First-principles data

r2SCAN meta-GGA gives Sr3Rh4Sb4 in Immm (remark: metallic, and in good metals electrons carry most of the heat) a Pugh ratio (K/G) of 2.88, a vl of 3.99 km/s, a speed of sound (transverse waves) of 1.94 km/s, an average acoustic velocity of 2.18 km/s, a Debye temperature of 224 K and a glass limit of κ_lat of 0.52 W m⁻¹ K⁻¹.
r2SCAN+rVV10 gives C12H15BrN2O2 in P21/m a Pugh ratio (K/G) of 2.54, a vl of 3.36 km/s, a speed of sound (transverse waves) of 1.71 km/s, an average acoustic velocity of 1.92 km/s, a Debye temperature of 278 K and a glass limit of κ_lat of 0.90 W m⁻¹ K⁻¹.
r2SCAN meta-GGA gives CaLaCo4Ge4 in P4/mmm (remark: metallic, and in good metals electrons carry most of the heat) a Pugh ratio (K/G) of 1.59, a vl of 5.03 km/s, a speed of sound (transverse waves) of 2.94 km/s, an average acoustic velocity of 3.26 km/s, a Debye temperature of 379 K and a glass limit of κ_lat of 0.92 W m⁻¹ K⁻¹.
r2SCAN meta-GGA predicts that Ag2Au7Ga2 in Immm (remark: metallic, and in good metals electrons carry most of the heat) has a Pugh ratio (K/G) of 5.01, a vl of 3.23 km/s, a speed of sound (transverse waves) of 1.28 km/s, an average acoustic velocity of 1.45 km/s, a Debye temperature of 166 K and a glass limit of κ_lat of 0.48 W m⁻¹ K⁻¹.
r2SCAN+rVV10 gives Lu2CdSe4 in Fd-3m a Pugh ratio (K/G) of 3.11, a vl of 3.65 km/s, a speed of sound (transverse waves) of 1.73 km/s, an average acoustic velocity of 1.94 km/s, a Debye temperature of 193 K and a glass limit of κ_lat of 0.44 W m⁻¹ K⁻¹.
r2SCAN+U gives Ag2MnF5 in C2/c a Pugh ratio (K/G) of 3.68, a vl of 3.81 km/s, a speed of sound (transverse waves) of 1.70 km/s, an average acoustic velocity of 1.92 km/s, a Debye temperature of 238 K and a glass limit of κ_lat of 0.70 W m⁻¹ K⁻¹.
r2SCAN meta-GGA predicts that Rb2Pt(IO3)6 in R-3 has a Pugh ratio (K/G) of 1.33, a vl of 3.23 km/s, a speed of sound (transverse waves) of 1.98 km/s, an average acoustic velocity of 2.18 km/s, a Debye temperature of 258 K and a glass limit of κ_lat of 0.63 W m⁻¹ K⁻¹.
r2SCAN meta-GGA gives GdMgPt in P-62m (remark: metallic, and in good metals electrons carry most of the heat) a Pugh ratio (K/G) of 3.19, a vl of 3.60 km/s, a speed of sound (transverse waves) of 1.69 km/s, an average acoustic velocity of 1.91 km/s, a Debye temperature of 204 K and a glass limit of κ_lat of 0.50 W m⁻¹ K⁻¹.